{"formula": "Hf₄NbN₅", "sg": "I4/m, tetragonal", "xc": "PBEsol with the coupling to phonons", "Sommerfeld coefficient γ [mJ/(mol K²)]": 9.58}
{"formula": "Ta₄N₅", "sg": "I4/m, tetragonal", "xc": "PBEsol with the coupling to phonons", "Sommerfeld coefficient γ [mJ/(mol K²)]": 5.91}